[r²SCAN+U] tetragonal RbNa2CrO4 (I-42m, #121): Rb 4p electron count per atom (filled states) = 5.9, mean energy of the filled rubidium 4p states measured from the valence band edge = -11.21 eV, Cr 3d electron count per atom (filled states) = 4.0, mean energy of the filled chromium 3d states measured from the valence band edge = -4.92 eV, O 2p electron count per atom (filled states) = 5.0, mean energy of the filled oxygen 2p states measured from the valence band edge = -3.84 eV
[r²SCAN+rVV10] monoclinic Rb3TlCl6 (P2_1/c, #14): Rb 4p electron count per atom (filled states) = 6.0, mean energy of the filled rubidium 4p states measured from the valence band edge = -8.40 eV, Tl 6s electron count per atom (filled states) = 1.0, mean energy of the filled thallium 6s states measured from the valence band edge = -5.39 eV, Tl 6p electron count per atom (filled states) = 1.3, Cl 3p electron count per atom (filled states) = 5.6
[r2SCAN meta-GGA] rhombohedral RhPt3Sb8 (R-3, #148): Rh 4d electron count per atom (filled states) = 8.4, mean energy of the filled rhodium 4d states measured from the Fermi level = -2.49 eV, Pt 5d electron count per atom (filled states) = 9.0, mean energy of the filled platinum 5d states measured from the Fermi level = -3.71 eV, Sb 5s electron count per atom (filled states) = 1.7, mean energy of the filled antimony 5s states measured from the Fermi level = -9.20 eV
[r2SCAN meta-GGA] trigonal Rb3Nb3O6(BO3)2 (P31m, #157): O 2p electron count per atom (filled states) = 4.9, mean energy of the filled oxygen 2p states measured from the valence band edge = -2.29 eV